First-principles data

## TiNbVAl in F-43m, cubic
DFT-r2SCAN results
optical absorption per unit volume of a small spherical particle in water between 400 and 700 nm: 9.4 μm²/μm³
optical absorption per unit volume of a small spherical particle in water between 700 and 1350 nm: 2.9 μm²/μm³

## GaAs in P42/mnm
r2SCAN+SOC results
remark: The undoped crystal's own electrons and holes change the coefficient by 10 μV/K or more up to 10¹⁸ per cm³ at 900 K, and the second set's often at heavier doping and lower temperature too. Those values hang on the gap, and on giving electrons and holes the same relaxation time. r2SCAN usually makes a gap too narrow. HSE06 gives these bands a gap of 1.24 eV
Seebeck coefficient Sa of the undoped material at 600 K: -404 μV/K
Seebeck coefficient Sa of the undoped material at 900 K: -294 μV/K
Seebeck tensor component Scc at 600 K without doping: -384 μV/K
Seebeck tensor component Scc at 900 K without doping: -290 μV/K

## Zr4SnSi in P4/mcc
DFT-r2SCAN results
optical dielectric constant (real part, 633 nm): 1.0
imaginary relative permittivity (2nk) at 633 nm: 18

## amorphous Nb0.67W0.24Si0.09O2.575
r2SCAN+rVV10 results
remark: a learned potential made the glass; the cells have voids
specific heat capacity in the harmonic approximation at 500 K: 0.514 J g⁻¹ K⁻¹
specific heat capacity in the harmonic approximation at 600 K: 0.534 J g⁻¹ K⁻¹

## Li2TaN2F in Pmmn, orthorhombic
DFT-r2SCAN results
cohesive energy Ec including the spin-orbit interaction: 5.40 eV/atom

## Ir7Ga in Fm-3m, cubic
DFT-r2SCAN results
volume: 14.2 Å³/atom

## C20H28N4NiO14 in P-1
r2SCAN+rVV10 results
bulk modulus K: 25 GPa

## amorphous Sb0.07Se0.93
r2SCAN+rVV10 results
material density: 4.345 g/cm³
Young's modulus (Y): 11.940 GPa
mean bond length: 2.418 Å

## Fr3IBr2 in P-3m1, trigonal
r2SCAN+rVV10 shifted to the HSE06 gap results
direct-transition absorption onset at α = 1 × 10⁴ cm⁻¹: 4.63 eV
calculated E_onset − Eg: 0.07 eV
direct-transition absorption onset at α = 10 × 10⁴ cm⁻¹: 5.55 eV
direct-transition absorption coefficient α(589 nm): 0.00 per μm
theoretical maximum power conversion efficiency of a 0.5 μm thick solar cell from direct absorption: 0.0 %

## Pt2ZrIn in Fm-3m, cubic
DFT-r2SCAN results
electron occupation of the 5d subshell per platinum atom: 9.0
barycentre of the filled part of the Pt 5d band referenced to the Fermi energy: -3.64 eV
electron occupation of the 4d subshell per zirconium atom: 2.9
barycentre of the filled part of the Zr 4d band referenced to the Fermi energy: -3.32 eV
electron occupation of the 5s subshell per indium atom: 1.2
barycentre of the filled part of the In 5s band referenced to the Fermi energy: -6.82 eV

## Bi4CdSe7 in P-3m1, trigonal
r2SCAN+rVV10 results
electric field gradient Vzz at Cd: 1.07 ×10²¹ V/m²
EFG asymmetry parameter η at the Cd site: 0.00

## Sm(SeO3)Cl in Pnma, orthorhombic, Cl_i, in equilibrium with the phases into which the crystal would decompose
r2SCAN with HSE06 band edges results
remark: further charges may be stable
formation energy (charge +2, Fermi level at VBM): 1.08 eV
formation energy (charge +1, Fermi level at VBM): 0.68 eV
formation energy (charge 0, Fermi level at VBM): 2.33 eV
formation energy (charge -1, Fermi level at VBM): 3.98 eV

## Pb2Bi2S5, ultrathin sheet, two layers, turned 180°, S over S
DFT-HSE06 results
remark: doubtful: the run may have ended in a false, metastable or unconverged electronic or spin state
electron affinity (EA): 5.12 eV

## GaSiSe in R-3m, rhombohedral, temperature: 300
Boltzmann equation in r2SCAN+rVV10 results
BTE-calculated mean phonon thermal conductivity κph at 300 K using the r²SCAN functional: 24.47 W m⁻¹ K⁻¹
300 K lattice thermal conductivity (LTC) in the lowest-κ direction from r2SCAN Boltzmann transport calculations: 2.38 W m⁻¹ K⁻¹
κL,max/κL,min (r2SCAN+vdW, 300 K): 14.9
r2SCAN+vdW average phonon linewidth-to-frequency ratio at 300 K: 0.6 %
relative coherence contribution to the lattice thermal conductivity at 300 K (BTE, r2SCAN): 0.17 %

## Cs2Mg2SnTe4 in C2/m, monoclinic
r2SCAN+rVV10 results
E_above_hull: 34 meV per atom
cohesive energy (E_coh): 3.09 eV/atom
D_calc: 4.63 g/cm³
formation energy E_f calculated with spin–orbit coupling (SOC): -1.003 eV/atom

## GaSb (111)A [F-43m] with a WS2 (0001) [P6_3/mmc] overlayer
r2SCAN+rVV10 results
work of separation: 0.327 J/m^2
closest atomic contact across the interface: 3.30 Å
potential step due to the interface dipole: 0.377 eV

## Rb2AlBS4 in Fddd
r2SCAN+rVV10 results
magnitude of CQ(Al): 2.99 MHz
Al NQR frequency ν_NQR (highest line): 0.885 MHz
electric field gradient Vzz at B: 0.127 ×10²¹ V/m²
EFG asymmetry parameter η at the B site: 0.29
magnitude of CQ(B): 0.124 MHz
B NQR frequency ν_NQR (highest line): 0.063 MHz

## inverse perovskite Nd3InN
DFT-r2SCAN results
elastic modulus c11: 166 GPa
elastic modulus c12: 38.5 GPa
elastic modulus c44: 52.7 GPa

## Y2In3Si2 in C2/m, monoclinic
DFT-r2SCAN results
electric field gradient Vzz at Y: 2.29 ×10²¹ V/m²
EFG asymmetry parameter η at the Y site: 0.40
electric field gradient Vzz at Si: 1.34 ×10²¹ V/m²
EFG asymmetry parameter η at the Si site: 0.91

## LiAg2PaS4 in P2/m, monoclinic
r2SCAN shifted to the HSE06 gap results
refractive index (589 nm, 33° from c): 3.00
b-axis refractive index at 589 nm: 3.35
refractive index at 589 nm for light polarized at 16° to a: 3.50

## Sr2GaNbO6 in I4/m
DFT-r2SCAN results
shortest Ga–O bond length: 1.98 Å
shortest Nb–O bond length: 1.98 Å
shortest Sr–O bond length: 2.64 Å

## TiTa6Sn in Amm2, orthorhombic
DFT-r2SCAN results
electric field gradient Vzz at Ti: -2.73 ×10²¹ V/m²
EFG asymmetry parameter η at the Ti site: 0.27
magnitude of CQ(Ti): 16.3 MHz
Ti NQR frequency ν_NQR (highest line): 3.46 MHz
electric field gradient Vzz at Sn: -0.76 ×10²¹ V/m²
EFG asymmetry parameter η at the Sn site: 0.45

## ordered Sn0.25Ge0.75Te in R-3m, rhombohedral
HSE12 results
calculated band gap Eg: 0.44 eV

## manganese disilicide in P4/mmm, tetragonal
PET-OMat-S (machine-learned potential) results
lowest zone-center optical phonon frequency (negative if imaginary): 235.4 cm-1

## Fr2CuCl5 in I4mm, tetragonal
r2SCAN+rVV10 results
electron band mass: 7.80 m₀

## Ce2Co3Ga5(010) in Ibam, orthorhombic
DFT-r2SCAN results
surface energy σ: 1.29 J/m^2

## MgZrPd2, (110) film, about 9 Å thick, with Zn for the outermost Mg
DFT (LDA) results
work function Φ: 4.14 eV

## TiCo6Si5 in Cmmm, orthorhombic, at 6 GPa
PET-OMat-S (machine-learned potential) results
volume: 10.8 Å³/atom

## ZrNiZn11 in C2/m
DFT-r2SCAN results
mean ε2 over 800–2500 nm (interband only, no Drude term): 43

## TiTaAl2C4(010) in C2/m, monoclinic, 6.2 Å film
DFT-PBEsol results
calculated band gap Eg: 0.00 eV

## MgCuP in Pnma, orthorhombic, Mg_i
r2SCAN with HSE06 band edges results
remark: further charges may be stable
(+2/+1) thermodynamic transition level above the valence band edge: 0.46 eV
(+2/+1) thermodynamic transition level below the conduction band edge: 0.04 eV
(+1/0) thermodynamic transition level above the valence band edge: 0.48 eV
(+1/0) thermodynamic transition level below the conduction band edge: 0.01 eV

## C16H8N6 in P2_1/c, monoclinic
DFT-HSE06 results
calculated minimum vertical gap between the valence and conduction bands: 3.02 eV
calculated energy gap including spin-orbit interaction: 3.02 eV